Within HSE06, fluorine replacing selenium (FSe) in bytízite (Cu3SbSe3) (on the 8d position, fractional coordinates 0.16, 0.06, 0.84) is found to have a (+/-) CTL above the VBM of 0.81 eV and a (+/-) CTL below the CBM of 0.51 eV. Li on Sr's site in SrBi2Nb2O9 in Cmc21 was studied in HSE06, where its (+/-) CTL above the VBM equals 0.85 eV and its (+/-) CTL below the CBM equals 2.79 eV. Within r2SCAN with HSE06 band edges, nitrogen replacing oxygen (NO) in hafnium titanate in I41/a (remark: further charges may be stable) is found to have a (3+/2+) CTL above the VBM of 1.50 eV, a (3+/2+) CTL below the CBM of 3.47 eV, a (2+/-) CTL above the VBM of 1.79 eV and a (2+/-) CTL below the CBM of 3.18 eV. Within r2SCAN, a carbon–lithium defect pair (C_O–Li_i) in monoclinic hafnium(IV) oxide (remark: the host may rearrange around C_O–Li_i(+7); C_O–Li_i(+7) may not be converged; C_O–Li_i(+5) may not be converged) is found to have a (7+/5+) CTL above the VBM of 1.04 eV. A carbon–fluorine defect pair (C_Si–F_i) in elemental silicon-I was studied in HSE06, where its (+/-) CTL above the VBM equals 0.86 eV and its (+/-) CTL below the CBM equals 0.28 eV. Aluminum replacing silicon (AlSi) in melt-quenched amorphous Hf2Si2N2O5 (site-averaged) was studied in HSE06 (remark: this method failed its lab check in oxides; a learned potential made the glass; the carrier often lies away from the defect), where its (0/-) CTL above the VBM equals 0.98 eV and its (0/-) CTL below the CBM equals 3.41 eV. Sulfur on the cadmium site (SCd) in Cd3S2Se in Fdd2 (site 16b, x/a = 0.01, y/b = 0.08, z/c = 0.5) was studied in r2SCAN+rVV10 with HSE06 band edges, where its (-/2-) CTL above the VBM equals 1.75 eV and its (-/2-) CTL below the CBM equals 0.15 eV. Ag vacancy in AgIn2AsS2 in I-4m2 was studied in r2SCAN+rVV10 with HSE06 band edges, where its (0/-) CTL above the VBM equals 0.06 eV and its (0/-) CTL below the CBM equals 0.74 eV. Lithium replacing magnesium (LiMg) in antifluorite dimagnesium germanide in Fm-3m was studied in DD-RSH-CAM, where its (0/-) CTL above the VBM equals 0.02 eV and its (0/-) CTL below the CBM equals 0.46 eV. Within HSE06, lithium replacing strontium (LiSr) in CaFNSr in R3m (remark: further charges may be stable) is found to have a (0/-) CTL above the VBM of 0.60 eV and a (0/-) CTL below the CBM of 2.25 eV. Within r2SCAN+rVV10 with HSE06 band edges, selenium on the molybdenum site (SeMo) in Mo2S3Se in P3m1 (Wyckoff site 1b, x = 1/3, y = 2/3, z = 0.49) is found to have a (+/0) CTL above the VBM of 0.11 eV, a (+/0) CTL below the CBM of 1.06 eV, a (0/-) CTL above the VBM of 0.77 eV and a (0/-) CTL below the CBM of 0.40 eV. Hydrogen in an interstitial position (H_i) in AsNbO5 in P4/n was studied in HSE06, where its (+/0) CTL above the VBM equals 3.84 eV, its (+/0) CTL below the CBM equals 1.00 eV, its (0/-) CTL above the VBM equals 3.94 eV and its (0/-) CTL below the CBM equals 0.90 eV. Within DD-RSH-CAM, interstitial arsenic (As_i) in chalcopyrite As2BeSi (remark: further charges may be stable) is found to have a (+/-) CTL above the VBM of 1.00 eV and a (+/-) CTL below the CBM of 0.68 eV. A zirconium–zirconium defect pair (ZrAl–ZrAl) in alpha-aluminum(III) oxide in R-3c was studied in HSE06, where its (-/2-) CTL above the VBM equals 7.74 eV and its (-/2-) CTL below the CBM equals 0.37 eV. Within DD-RSH-CAM, hydrogen in an interstitial position (H_i) in CuAu-ordered copper indium disulfide (remark: further charges may be stable) is found to have a (+/-) CTL above the VBM of 1.61 eV and a (+/-) CTL below the CBM of 0.07 eV. Silicon replacing gallium (SiGa) in Ga5La3O14Sn in P321 (2d site at (1/3, 2/3, 0.47)) was studied in r2SCAN with HSE06 band edges (remark: By its imaginary polar vibration the perfect crystal would distort at 0 K, and these numbers are for the undistorted form), where its (+/0) CTL above the VBM equals 5.17 eV and its (+/0) CTL below the CBM equals 0.00 eV.